Task: estimate the r²SCAN result for Y2HfN3 [Immm].
Answer: polarization contrast in reflectance at 633 nm 13 points, mean imaginary relative permittivity ε″ due to interband transitions in the 800–2500 nm range 3.4, ⟨σ_abs⟩/V over the 700–1350 nm band for a small sphere in H₂O 28.7 μm² per μm³ and ⟨σ_abs⟩/V over the 400–700 nm band for a small sphere in H₂O 16.1 μm² per μm³

Q: What does GGA-PBEsol give for Li2AuSn [F-43m] (wavelength: 633, thickness: 10)?
A: The polarization contrast in reflectance at 633 nm is 0 points.